DFT results

| Compound | Symmetry | System | Functional | Remark | Result |
|---|---|---|---|---|---|
| CaPbCdO2Cl2 | Cm | - | DFT (PBEsol) | doubtful | direction-averaged hole mass mh (harmonic mean) 0.955 m_0 |
| α-Bi2SeO5 | - | shear strain of +5.4% between the [001] and [100] directions | r²SCAN+D3(BJ) | - | direction-averaged hole mass mh (harmonic mean) 2.260 m_0; energy relative to the unstrained structure 3.363 meV atom⁻¹; tangential stress 1.254 GPa |
| MgCdO2 | I-42d | - | MVS | - | direction-averaged hole mass mh (harmonic mean) 1.086 m_0 |
| Na3SeO4F | I4/mcm | - | LAK | doubtful | direction-averaged hole mass mh (harmonic mean) 2.349 m_0 |
| Sr4PoS3 | Pm-3m | - | DFT (PBEsol) | - | direction-averaged hole mass mh (harmonic mean) 0.355 m_0; G_VRH 28.76 GPa; Young's modulus E in the Hill approximation 71.06 GPa; maximum zone-centre vibrational frequency of the computational cell 190.0 1/cm; ΔE_mix vs. Fm-3m SrPo and Fm-3m SrS 124.8 meV atom⁻¹; Poisson's ratio (Voigt–Reuss–Hill average) 0.235 |
| C3H6O | P2_1/c | at 1.5 gigapascals | rVV10 | doubtful | direction-averaged hole mass mh (harmonic mean) 5.279 m_0 |
| Sr3Sc2O5Te | P4/mmm | - | TASK | - | direction-averaged hole mass mh (harmonic mean) 0.658 m_0 |
| CaY2S3O | Cm | - | DFT (PBEsol) | - | direction-averaged hole mass mh (harmonic mean) 0.630 m_0; G_VRH 38.00 GPa; Young's modulus E in the Hill approximation 94.83 GPa; Poisson's ratio (Voigt–Reuss–Hill average) 0.248; polycrystalline longitudinal elastic wave velocity vl 5.666 km/s |
| LiCaBN2 | I-4m2 | - | DFT (PBEsol) | doubtful | direction-averaged hole mass mh (harmonic mean) 3.185 m_0 |
| MgCdHg2Te4 | Pm | - | DFT (PBEsol) | doubtful: the gap is so narrow that the bands may be inverted | direction-averaged hole mass mh (harmonic mean) 0.097 m_0 |
| KAlO2 | Pbca | biaxially strained by +0.8% in the (001) plane | HSE06 hybrid DFT | doubtful | direction-averaged hole mass mh (harmonic mean) 4.118 m_0 |
| NaLiSe | Cmme | - | DFT (PBEsol) | - | direction-averaged hole mass mh (harmonic mean) 0.685 m_0; G_VRH 7.87 GPa; Young's modulus E in the Hill approximation 21.01 GPa; Poisson's ratio (Voigt–Reuss–Hill average) 0.335; polycrystalline longitudinal elastic wave velocity vl 3.672 km/s |
| Sr2ZnO3 | Immm | - | r2SCAN meta-GGA | - | direction-averaged hole mass mh (harmonic mean) 1.708 m_0 |
| Al3GaSe2S2 | Pm | - | rVV10 | - | direction-averaged hole mass mh (harmonic mean) 0.381 m_0; G_VRH 17.92 GPa; Young's modulus E in the Hill approximation 45.61 GPa; maximum zone-centre vibrational frequency of the computational cell 453.5 1/cm; ΔE_mix vs. P2/m Ga2SeS and P2/m Al2SeS -10.85 meV atom⁻¹; Poisson's ratio (Voigt–Reuss–Hill average) 0.272 |
| Mg3BeCd2Se6 | P1 | - | mTASK | - | direction-averaged hole mass mh (harmonic mean) 0.592 m_0 |
| Li2BeSiTe4 | P1 | - | r2SCAN meta-GGA | - | direction-averaged hole mass mh (harmonic mean) 0.649 m_0 |